DFT results

AgCu2PS4 in Pmn21 was studied in r2SCAN, where its EFG V_zz (P) equals -0.30 ×10²¹ V/m² and its asymmetry parameter η of the P EFG tensor equals 0.56. Within r2SCAN+rVV10, NaTl2PbBr5 in Cmc21 is found to have an EFG V_zz (Na) of -0.76 ×10²¹ V/m², an asymmetry parameter η of the Na EFG tensor of 0.95, a Na NQCC (absolute value) of 1.92 MHz, a maximum sodium nuclear quadrupole resonance (NQR) frequency of 1.09 MHz, an EFG V_zz (Pb) of 5.51 ×10²¹ V/m² and an asymmetry parameter η of the Pb EFG tensor of 0.99. orthorhombic LuCoC2 in Amm2 was studied in r2SCAN, where its EFG V_zz (Lu) equals 2.57 ×10²¹ V/m², its asymmetry parameter η of the Lu EFG tensor equals 0.19, its Lu NQCC (absolute value) equals 217 MHz, its maximum lutetium nuclear quadrupole resonance (NQR) frequency equals 46.2 MHz, its EFG V_zz (Co) equals 7.62 ×10²¹ V/m² and its asymmetry parameter η of the Co EFG tensor equals 0.19. tetragonal Sc2Co5AlB2 in P4/mbm was studied in r2SCAN, where its EFG V_zz (Sc) equals 3.28 ×10²¹ V/m², its asymmetry parameter η of the Sc EFG tensor equals 0.74, its Sc NQCC (absolute value) equals 17.4 MHz, its maximum scandium nuclear quadrupole resonance (NQR) frequency equals 3.52 MHz, its EFG V_zz (Al) equals 1.10 ×10²¹ V/m² and its asymmetry parameter η of the Al EFG tensor equals 0.03. Within r2SCAN, Zr2FePdSb2 in I-42d is found to have an EFG V_zz (Zr) of -2.42 ×10²¹ V/m², an asymmetry parameter η of the Zr EFG tensor of 0.81, a Zr NQCC (absolute value) of 10.3 MHz, a maximum zirconium nuclear quadrupole resonance (NQR) frequency of 2.81 MHz, an EFG V_zz (Fe) of 0.44 ×10²¹ V/m² and an asymmetry parameter η of the Fe EFG tensor of 0.00. Within r2SCAN+rVV10, monoclinic C10H8CdN2O2S2 in P2_1/c is found to have an EFG V_zz (O) of 25.8 ×10²¹ V/m², an asymmetry parameter η of the O EFG tensor of 0.27, an O NQCC (absolute value) of 16.0 MHz, a maximum oxygen nuclear quadrupole resonance (NQR) frequency of 4.72 MHz, an EFG V_zz (S) of 19.8 ×10²¹ V/m² and an asymmetry parameter η of the S EFG tensor of 0.34. tetragonal BaAu2SnBi in I-4m2 was studied in r2SCAN+rVV10, where its EFG V_zz (Bi) equals -42.0 ×10²¹ V/m², its asymmetry parameter η of the Bi EFG tensor equals 0.00, its Bi NQCC (absolute value) equals 429 MHz and its maximum bismuth nuclear quadrupole resonance (NQR) frequency equals 71.5 MHz. rhombohedral MgPd2In4 in R-3m was studied in r2SCAN, where its EFG V_zz (Mg) equals -2.81 ×10²¹ V/m², its asymmetry parameter η of the Mg EFG tensor equals 0.00, its Mg NQCC (absolute value) equals 13.5 MHz and its maximum magnesium nuclear quadrupole resonance (NQR) frequency equals 4.05 MHz.